AlVSbO6 (P42nm) was studied in r²SCAN+U, where its average QTAIM charge of Al equals 2.60 e, its average QTAIM charge of V equals 2.27 e, its average QTAIM charge of Sb equals 3.10 e and its average QTAIM charge of O equals -1.33 e.